DFT results

orthorhombic Br2 F4 K2 V1 in Fmmm by r2SCAN+U → rms displacement at 298 K (K, a) 0.149 Å, rms displacement at 298 K (K, b) 0.170 Å, rms displacement at 298 K (K, c) 0.172 Å, rms displacement at 298 K (V, a) 0.124 Å, rms displacement at 298 K (V, b) 0.150 Å, rms displacement at 298 K (V, c) 0.149 Å
monoclinic O2 Se2 Sn1 Sr2 in C2/m by DFT (r2SCAN) → rms displacement at 298 K (Sr, a) 0.099 Å, rms displacement at 298 K (Sr, b) 0.094 Å, rms displacement at 298 K (Sr, c) 0.099 Å, rms displacement at 298 K (Sn, a) 0.071 Å, rms displacement at 298 K (Sn, b) 0.095 Å, rms displacement at 298 K (Sn, c) 0.100 Å
monoclinic Cu1 O6 Sr1 Te2 in C2/c by DFT (r2SCAN) → rms displacement at 298 K (Sr, a) 0.115 Å, rms displacement at 298 K (Sr, b) 0.116 Å, rms displacement at 298 K (Sr, c) 0.096 Å, rms displacement at 298 K (Cu, a) 0.120 Å, rms displacement at 298 K (Cu, b) 0.086 Å, rms displacement at 298 K (Cu, c) 0.099 Å
orthorhombic Au2 Cs2 Te4 Ti1 in C222 by r2SCAN+rVV10 → rms displacement at 298 K (Ti, a) 0.105 Å, rms displacement at 298 K (Ti, b) 0.110 Å, rms displacement at 298 K (Ti, c) 0.105 Å, rms displacement at 298 K (Te, a) 0.124 Å, rms displacement at 298 K (Te, b) 0.131 Å, rms displacement at 298 K (Te, c) 0.125 Å